Calculated properties

[r2SCAN] CdSnGe2O7 (space group C2): mean interatomic distance between germanium and its 4 nearest neighbouring atoms = 1.754 angstrom